First-principles data

AuNaH2 (space group R-3m) by PBEsol → ΔHf -0.16 eV atom⁻¹
monoclinic arsenic(III) selenide (space group P21/c), interstitial P by the study of a defect in DD-RSH-CAM (with r²SCAN+rVV10's lattice and size correction) → donor level below the CBM (DD-RSH-CAM) 1.30 eV, defect acceptor ionization energy EA − EV from DD-RSH-CAM 0.95 eV, DD-RSH-CAM depth of the defect's deepest level from the nearer band edge 0.95 eV
InYTe2 (space group R-3m) by r²SCAN+rVV10 → ratio of absorption cross-section to particle volume for a small sphere suspended in water at wavelengths of 400 to 700 nm 3.9 μm²/μm³, ratio of absorption cross-section to particle volume for a small sphere suspended in water at wavelengths of 700 to 1350 nm 0.17 μm²/μm³
Np2RbCl6 (space group P-1) by r²SCAN+rVV10 → magnitude of the spin contribution to the neptunium magnetic moment in the presence of SOC 3.82 μB
SnIr2LaSb (space group P4/nmm) by r²SCAN+SOC → DOS near EF (about ±0.2 eV) 0.539 states/eV per atom
BaLaSb (space group P4/nmm) by r²SCAN+rVV10 (remark: the magnetic order is undecided) → maximum magnetic moment on an individual atom 0.61 μB, μ_0M_s 0.15 T, modulus of the electron spin polarization P(EF) 17 %, energy by which FM order is favored over the best competing order 2.3 meV per magnetic atom
Hf3TeS5 (space group P31m), (10-10) surface by r²SCAN+rVV10 → surface energy γ 0.96 J m-2
Zn2SrBr6 (space group C2/c) by r²SCAN+rVV10 → Zn 3d orbital occupancy per atom 10, normalized first moment of the occupied Zn 3d projected density of states about the VBM -5.50 eV, Br 4p orbital occupancy per atom 5.7, normalized first moment of the occupied Br 4p projected density of states about the VBM -1.43 eV
In2Mn7O6 (space group C2/m) by PET-OMat-S (machine-learned potential) → Voigt–Reuss–Hill shear modulus 19.01 GPa, E_Hill 51.65 GPa, Poisson's ratio (Voigt–Reuss–Hill average) 0.359, speed of sound (longitudinal, polycrystalline) 4.122 km/s, speed of sound (shear waves, polycrystal) 1.934 km/s, θD from elastic constants 260.1 K
amorphous HfAl2O5, interstitial B by HSE06 (remark: this method failed its lab check; a learned potential made the glass) → std. dev. of the +3/+2 charge transition level (above VBM, over sites) 0.38 eV, std. dev. of the +2/+1 charge transition level (above VBM, over sites) 0.61 eV, std. dev. of the +3/+1 charge transition level (above VBM, over sites) 0.41 eV
InLa4SbN (space group Cmcm) by r²SCAN+rVV10 → total spin magnetic moment with spin-orbit coupling 0.82 μB per formula unit
NbIBr3 (space group Immm) by r2SCAN → r2SCAN gap without SOC 1.06 eV
Al4Ga2Sr (space group Cmmm) by r2SCAN → plasma energy 6.28 eV, r.m.s. Fermi speed 8.66 ×10⁵ m/s, λ × ρ0 11.9 ×10⁻¹⁶ Ω m², lowest plasma frequency ωp 5.30 eV, maximum plasma frequency 6.85 eV, figure of merit ρλ along the optimal transport axis 10.6 ×10⁻¹⁶ Ω m²
HoRhSn (space group P-62m) by r2SCAN → Ho 5d projected DOS at the Fermi level (states/eV per Ho atom) 0.50, Rh 4d projected DOS at the Fermi level (states/eV per Rh atom) 0.48, Sn 5s projected DOS at the Fermi level (states/eV per Sn atom) 0.015, Sn 5p projected DOS at the Fermi level (states/eV per Sn atom) 0.52
Au4GeP10 (space group R3m) by r2SCAN (remark: metallic, and in good metals electrons carry most of the heat) → K/G 2.00, P-wave velocity VP 4.74 km/s, transverse elastic wave velocity vt 2.60 km/s, average speed of sound 2.90 km/s, Debye temperature TD 323 K, minimum lattice contribution to the thermal conductivity 0.78 W/m-K
Cu3VO4 (copper(I) vanadate) (space group C2/c) by r2SCAN → electron Fröhlich coupling constant α 0.94, large electron polaron binding energy 34.3 meV, hole Fröhlich coupling constant α 0.97, Fröhlich polaron binding energy for holes 35.3 meV, m_pol* (large hole polaron) 1.689 m0
Cu2LaO4 (space group C2/c), temp. 300 K by r2SCAN → frequency at 50% cumulative lattice thermal conductivity 61 1/cm, frequency at 90% cumulative lattice thermal conductivity 148 1/cm
reidite (ZrSiO4) (space group I41/a), Ir substituting for Zr, 1 in 8 by optB88-vdW → theoretical largest spacing between adjacent energy levels near the Fermi level 1.815 eV, theoretical HOMO-LUMO energy gap ΔEHL 0.122 eV; vs experiment: undoped ZrSiO4 (amorphous): band gap = 6.0 eV
NiIr3 (space group P4/mmm) by r2SCAN → density of states at the Fermi energy including spin-orbit interaction 0.98 per eV per atom, cohesive energy including spin-orbit coupling 5.92 eV atom⁻¹
Ag3TeS3Br (space group R3m) by HSE06 → theoretical minimum direct band gap 2.24 eV, theoretical band gap with SOC 2.10 eV, theoretical direct gap Eg,dir with spin-orbit coupling included 2.15 eV
VMg2SbO6 (space group R3) by r2SCAN → average volume per atom 10.5 A^3/atom
Sc2TmK3S6 (space group C2/m) by r2SCAN → mean Bader basin volume V_Bader of K 20.5 Å^3, mean Bader basin volume V_Bader of Tm 14.3 Å^3, mean Bader basin volume V_Bader of Sc 10.4 Å^3, mean Bader basin volume V_Bader of S 31.3 Å^3
Co2MoTa3 (space group Fmm2) by r2SCAN → ratio of absorption cross-section to particle volume for a small sphere suspended in water at wavelengths of 400 to 700 nm 10 μm²/μm³, ratio of absorption cross-section to particle volume for a small sphere suspended in water at wavelengths of 700 to 1350 nm 3.5 μm²/μm³
Mo2WTa (space group P4/mmm) by r2SCAN → interband part of Im ε(ω) at a photon energy of 0.5 eV 10, interband part of Im ε(ω) at a photon energy of 0.75 eV 21, interband part of Im ε(ω) at a photon energy of 1 eV 30, interband part of Im ε(ω) at a photon energy of 1.25 eV 34, interband part of Im ε(ω) at a photon energy of 1.5 eV 34, interband part of Im ε(ω) at a photon energy of 2 eV 21
MnTiF6 (manganese(II) hexafluorotitanate) (space group R-3) by r²SCAN+U → hole effective mass in the ab plane 9.0 m0
Al4NP2As (space group R3m) by LDA → bulk elastic modulus 95 GPa
Sn3La4Sr2O2 (space group I4/mmm) by r2SCAN → bulk elastic modulus 53 GPa
ordered W0.75Mo0.25Te0.5Se0.5S (space group P3m1) by r²SCAN+rVV10 → bulk elastic modulus 54 GPa
amorphous (La2O3)0.267(Al2O3)0.26(SrO)0.473 by r2SCAN (remark: a learned potential made the glass) → zero-frequency dielectric constant 16.4
Ga9Au5Cs (space group P63/mmc) by r2SCAN → mean Bader basin volume V_Bader of Cs 35.5 Å^3, mean Bader basin volume V_Bader of Au 25.5 Å^3, mean Bader basin volume V_Bader of Ga 16.6 Å^3
Mg2CaP2 (space group P-3m1) by HSE06 → theoretical VBM–CBM gap 2.09 eV
VSr3N3 (space group Cmcm) by r²SCAN shifted to the HSE06 gap → refractive index at 589 nm for light polarized along a 2.63, nb(589 nm) 2.51, nc(589 nm) 4.09